Calculated properties

AgO (silver(II) oxide) (No. 131) was studied in hybrid DFT (HSE06), where its magnetic moment per formula unit equals 0.00 μB.
Within DFT (r2SCAN), Li6LaAs3 (No. 160) is found to have a magnetic moment per formula unit of 0.00 μB.
Li3As (P63/mmc) was studied in hybrid DFT (HSE06), where its magnetic moment per formula unit equals 0.00 μB.
NiMn3Mo2N6 (No. 166) was studied in DFT (r2SCAN), where its magnetic moment per formula unit equals 0.00 μB.
K2NiF5 (No. 12) was studied in DFT (r2SCAN), where its magnetic moment per formula unit equals 0.00 μB.
Within LAK, LiCo3C (No. 221) is found to have a magnetic moment per formula unit of 5.13 μB.
Within DFT (r2SCAN), cattierite (cobalt disulfide) is found to have a magnetic moment per formula unit of 1.00 μB.
PbOsF6 (No. 2) was studied in DFT (r2SCAN), where its magnetic moment per formula unit equals 0.00 μB.
MnCoAs (No. 62) was studied in DFT (r2SCAN), where its magnetic moment per formula unit equals 3.08 μB.
RbAu5 (P6/mmm) was studied in DFT (r2SCAN), where its magnetic moment per formula unit equals 0.00 μB.
GaAlI4 (No. 82) was studied in r2SCAN+rVV10, where its magnetic moment per formula unit equals 0.00 μB.
FeMnAl2 (P4/mmm) was studied in DFT (LDA) (remark: other calculations of this phase find no net moment), where its magnetic moment per formula unit equals 2.38 μB.
Within PBEsol+SOC, Fe3Al (Fm-3m) is found to have a magnetic moment per formula unit of 5.86 μB.
Within SCAN+rVV10, CeHg3 (No. 194) (remark: other calculations of this phase find no net moment) is found to have a magnetic moment per formula unit of 1.16 μB.
Hf3GeC2 (Cmcm) was studied in DFT (r2SCAN), where its magnetic moment per formula unit equals 0.00 μB.
Within vdW-DF3-opt2, ScTe2 (No. 164) is found to have a magnetic moment per formula unit of 0.00 μB.